First-principles data

| crystal | space group | functional | remark | result |
|---|---|---|---|---|
| CuF6InTl | Imma | r²SCAN | - | total magnetic moment per formula unit 0.00 μB |
| Ag2WS4 | I-4 | r²SCAN | - | total magnetic moment per formula unit 0.00 μB |
| Mo3N4 | Pnnm | r²SCAN | - | total magnetic moment 0.00 μB per formula unit |
| CrMoO4 | I4_1md | r2SCAN+U | - | total spin moment per formula unit 4.00 μB |
| FeTa4V | C2/m | GGA-PBEsol | - | magnetic moment 0.06 μB/formula unit |
| BaMn2O8Sr2 | R3m | r²SCAN | another spin order may be lower | M_tot 4.00 μB per formula unit |
| AgAlS4Si | I-4 | r²SCAN | - | net moment per formula unit 0.00 μB |
| AlF5Mg | C2/c | r²SCAN | - | total magnetic moment per formula unit 0.00 μB |